DFT results

[r2SCAN+rVV10] SnAs2Te4 [#166]: layer electron affinity = 4.22 eV, layer thickness between outermost nuclei = 10.65 Å, layer strain when freed = -0.6 %, layer spacing in the crystal = 13.54 Å, shortest contact between layers = 3.81 Å
[r2SCAN+rVV10] Mg2In2Te5 [P-3m1]: layer electron affinity = 3.80 eV, layer thickness between outermost nuclei = 14.40 Å, layer strain when freed = 0.0 %, layer spacing in the crystal = 17.79 Å, shortest contact between layers = 4.21 Å
[r2SCAN+rVV10] GaTe [#166]: layer electron affinity = 3.71 eV, layer thickness between outermost nuclei = 4.91 Å, layer strain when freed = 0.0 %, layer spacing in the crystal = 8.42 Å, shortest contact between layers = 4.23 Å
[r2SCAN+rVV10] SiAsSe3 [#148]: layer electron affinity = 3.71 eV, layer thickness between outermost nuclei = 4.00 Å, layer strain when freed = 0.0 %, layer spacing in the crystal = 7.22 Å, shortest contact between layers = 3.92 Å
[r2SCAN+rVV10] SnO [#129]: layer electron affinity = 2.44 eV, layer thickness between outermost nuclei = 2.35 Å, layer strain when freed = -1.1 %, layer spacing in the crystal = 4.77 Å, shortest contact between layers = 3.65 Å